Formula  Symmetry  Functional  Result
MnCo5Ga6  P4/mmm  DFT (r2SCAN)  cell volume (Z = 1) 144.0 Å³
Ba₇Hf₄Nb₂O₁₈N  I4/mmm  DFT (r2SCAN)  cell volume 947.2 Å³; number of atoms in the cell 64; volume per atom 14.80 Å³
Li₃PtSc₃O₈  R3̄m  DFT (r2SCAN)  unit cell volume (hexagonal axes, Z = 3) 482.4 Å³; volume per atom 10.72 Å³
La₂SbO₂  I4/mmm  MACE-MPA-0 (machine-learned potential)  cell volume V 229.0 Å³; number of atoms in the cell 10
Sr2CuO2I2  I4/mmm  r2SCAN+rVV10  volume of the unit cell 320.3 Å³; number of formula units Z 2
AlB₅N₅P  P3m1  r2SCAN+rVV10  unit cell volume (Z = 1) 119.7 Å³; volume per atom 9.974 Å³
Pa₄Ge₉Si₃  P4/mmm  DFT (r2SCAN)  volume of the unit cell (16 atoms) 300.5 Å³; volume per atom 18.78 Å³
Cd₅S₃Se₂  R3m  Stillinger-Weber (force field)  volume of the unit cell (hexagonal axes) 778.4 Å³; number of atoms in the cell 30